DFT results

Within r2SCAN, MnAgAuZn in F-43m, no. 216 is found to have a manganese site moment of 4.18 μB, a gold site moment of 0.05 μB and a zinc site moment of -0.04 μB.
RbIn2PuBr6 in P1, no. 1 was studied in r²SCAN+rVV10 shifted to the HSE06 gap, where its static index of refraction (electronic only) equals 1.88, its high-frequency dielectric constant ε_∞ equals 3.53, its refractive index n (λ = 589 nm) equals 1.93, its birefringence Δn at long wavelengths equals 0.031, its birefringence value (Δn) at λ = 589 nm equals 0.035 and its Abbe number V_d equals 23.
Within r2SCAN, a (001) slab of YFeSi2 in P2_1/m, no. 11 (Si-terminated, with Y beneath) is found to have a site-projected magnetic moment of the outermost Fe atoms of 0.73 μB.
Sc4SnBiN in Cmcm, no. 63 was studied in r2SCAN, where its plasma energy equals 2.18 eV, its rms electron group velocity at E_F equals 2.85 ×10⁵ m/s, its ρλ equals 31.4 ×10⁻¹⁶ Ω m², its smallest principal plasma frequency equals 1.78 eV, its maximum plasma energy ħω_p equals 2.36 eV and its resistivity scaling figure of merit ρλ for the best axis equals 27.6 ×10⁻¹⁶ Ω m².
Within r2SCAN, Ca2PtAu in Amm2 is found to have an abs. cross section per particle volume (small sphere in water, 400–700 nm) of 18 μm²/μm³ and an abs. cross section per particle volume (small sphere in water, 700–1350 nm) of 9.7 μm²/μm³.
Pd6SnSb in P4/mmm, no. 123 was studied in r2SCAN, where its elastic tensor component C11 equals 235 GPa, its elastic tensor component C12 equals 118 GPa, its elastic tensor component C13 equals 134 GPa, its elastic tensor component C33 equals 215 GPa, its elastic tensor component C44 equals 62.2 GPa and its elastic tensor component C66 equals 45.8 GPa.
WO3 in Pnma, no. 62 was studied in DD-RSH-CAM with spin-orbit coupling, where its calculated bandgap difference (lowest direct − fundamental, DD-RSH-CAM) equals 0.84 eV.
HfZr2 in P-6m2, no. 187 was studied in LDA, where its electronic DOS in a window of about ±0.2 eV centered on the Fermi energy equals 1.080 states/eV per atom and its average electron speed at the Fermi level equals 3.044 10⁵ m/s.
CuUCl6 in C2/m, no. 12 was studied in HSE06, where its calculated band gap equals 1.60 eV.
Sr2InNbO6 in C2/m, no. 12 was studied in r2SCAN, where its bandgap pressure coefficient α_P equals 36.2 meV/GPa, its calculated band gap volume deformation potential equals -5.74 eV, its calculated hydrostatic deformation potential of the lowest direct gap (dE/d ln V) equals -5.74 eV and its bulk modulus B equals 158 GPa.
Within r2SCAN, Pd3Au2Bi in P-3m1, no. 164 is found to have a density of states at the Fermi energy including spin-orbit interaction of 0.41 per eV per atom.
Within r²SCAN+rVV10 shifted to the HSE06 gap, Sr2AuSb in Fm-3m, no. 225 is found to have a static index of refraction (electronic only) of 4.47, a high-frequency dielectric constant ε_∞ of 20.0, a refractive index n (λ = 589 nm) of 4.02, an optical absorption edge at 1 μm⁻¹ (direct transitions only) of 0.99 eV, a calculated absorption onset relative to the band gap of 0.13 eV and an optical absorption edge at 10 μm⁻¹ (direct transitions only) of 1.12 eV.